First-principles data

| compound | symmetry | case | method | remark | result |
|---|---|---|---|---|---|
| monoclinic HfO6Si2 | C2/c | - | DFT-r2SCAN | - | magnetic moment 0.00 Bohr magnetons per atom |
| defect chalcopyrite Ga2Se4Zn | - | - | DFT-r2SCAN | - | valence-band hole effective mass within the ab plane 0.83 m0; effective mass of holes in the c direction 0.80 m0 |
| tetragonal As2GaPd7 | I4/mmm | (100) face, 3.9 Å film | DFT-r2SCAN | - | mean NN distance 2.487 Å; distance between the top and bottom atomic planes of the slab 2.994 Å; shortest interatomic distance d_min 2.424 Å |
| 1L SnO/NbS2 | - | - | r2SCAN+rVV10 with HSE06 band edges | this method failed a lab check: a barrier's change between two contacts, against spectra | electron Schottky barrier 3.21 eV; hole Schottky barrier 0.780 eV |
| trigonal Ba3O9Pu2Zn | P-3m1 | - | r2SCAN+U | - | per-atom electron population of the occupied Pu(5f) states 4.7; normalized first moment of the occupied Pu 5f projected density of states about the VBM -1.52 eV; per-atom electron population of the occupied O(2p) states 4.9; normalized first moment of the occupied O 2p projected density of states about the VBM -2.14 eV |
| monoclinic Ga2O3 | - | lithium–calcium complex (Li_Ga–Ca_Ga) | DFT-HSE06 | - | magnetic moment (q = 0) 1 Bohr magnetons; magnetic moment (q = -1) 0 Bohr magnetons; magnetic moment (q = -2) 1 Bohr magnetons; magnetic moment (q = -3) 0 Bohr magnetons |
| α′-Ga2S3 | Cc | at 300 K | DFT-r2SCAN | - | phonon frequency below which 50% of the heat is carried 46 1/cm; phonon frequency below which 90% of the heat is carried 97 1/cm |
| rhombohedral Al2Au4Cu | R-3m | - | DFT-r2SCAN | - | L* (CIELAB colour) 86; CIELAB a* (+ red, − green) 9; color parameter b* 6; CIELAB chroma C* 11 |